DFT results

AlHg2RbTe4 in P3121 | r²SCAN | unit cell volume 894.7 Å³ | number of atoms in the cell 24
Pb4Se2SnTe3 in R3m | MACE-MPA-0 (machine-learned potential) | unit cell volume (hexagonal axes, Z = 3) 982.3 Å³
Cd4Hg2SeTe5 in P3m1 | MACE-MPA-0 (machine-learned potential) | unit cell volume (Z = 1) 430.9 Å³ | volume per atom 35.91 Å³
MgRu5Sn4 in R-3m | r²SCAN | unit cell volume (hexagonal axes, 30 atoms) 481.5 Å³
AsGa2In4P5 in P3m1 | PBEsol+D3 | unit cell volume 288.2 Å³ | number of formula units Z 1
Cd4PbTe5 in Imm2 | r²SCAN+rVV10 | unit cell volume 735.4 Å³ | number of formula units Z 2
MgZn4Te5 in I-4 | r²SCAN | unit cell volume 591.2 Å³ | number of atoms in the cell 20 | volume per atom 29.56 Å³
GeMgN2 in R3m | GGA-PBE | unit cell volume (hexagonal axes, 12 atoms) 148.2 Å³ | volume per atom 12.35 Å³
Mo2S2SeTe in Cm | PBE+D3(BJ) | unit cell volume 231.8 Å³ | number of formula units Z 2 | volume per atom 19.32 Å³
inverse Heusler CoFe2Si | HSE | unit cell volume (Z = 4) 178.5 Å³
As6GdIn17Se36 in P1 | r²SCAN+rVV10 | unit cell volume 1563 Å³ | number of atoms in the cell 60 | volume per atom 26.05 Å³
TiAs in P63/mmc | LAK | unit cell volume (Z = 4) 141.9 Å³
Sr3VAsO8 in R3m | r²SCAN | unit cell volume (hexagonal axes, 39 atoms) 545.5 Å³
InS in C2/m | PBE+D3(BJ) | unit cell volume (Z = 4) 182.9 Å³ | volume per atom 22.87 Å³
GeS4Se4SiSn2 in P1 | HSE06+D3 | unit cell volume 275.1 Å³ | number of formula units Z 1
LiCmPo2 in R-3m | r²SCAN+rVV10 | unit cell volume (hexagonal axes, 12 atoms) 378.1 Å³
Pt5Rh3 in I4/mmm | PET-OMAD-S (machine-learned potential) | unit cell volume 230.4 Å³ | number of atoms in the cell 16
CmNi2Pt3 in P6/mmm | r²SCAN | unit cell volume (6 atoms) 98.28 Å³
AlB2GaP4 in Amm2 | r²SCAN | unit cell volume 251.9 Å³ | number of atoms in the cell 16
Li3S4Sb in I-42m | r²SCAN+D3(BJ)-ATM | unit cell volume 340.9 Å³ | number of formula units Z 2
CuAl2O4 in I41/amd | r²SCAN+U+rVV10 | unit cell volume (Z = 4) 259.8 Å³
AlCr3S8Zn2 in R-3m | GGA-PBE | unit cell volume (hexagonal axes, 42 atoms) 760.0 Å³
smithite (AgAsS2) in C2/c | r²SCAN | unit cell volume (Z = 24) 2060 Å³
AgHF2 in P63/mmc | HSE | unit cell volume 117.6 Å³ | number of formula units Z 2
ThB6 in Pm-3m | GGA-PBEsol | unit cell volume 68.18 Å³ | number of formula units Z 1
Mo3Nb5 in P4/mmm | HSE | unit cell volume (8 atoms) 134.3 Å³
Lu3NbO7 in Cmcm | r²SCAN | unit cell volume 552.9 Å³ | number of atoms in the cell 44 | volume per atom 12.57 Å³
GeSSnTe in R3m | SevenNet-l3i5 (machine-learned potential) | unit cell volume (hexagonal axes, 24 atoms) 655.5 Å³
InLi4Sc3Te8 in C2/m | PET-OMAD-S (machine-learned potential) | unit cell volume (Z = 2) 803.4 Å³
ScIn2GaN4 in P3m1 | LAK | unit cell volume 118.2 Å³ | number of formula units Z 1
ReS2Se4Ta2 in P3m1 | rev-vdW-DF2 | unit cell volume 192.1 Å³ | number of formula units Z 1
Be2CsGe2Ir12Sc4 in I4/mmm | r²SCAN | unit cell volume (42 atoms) 711.1 Å³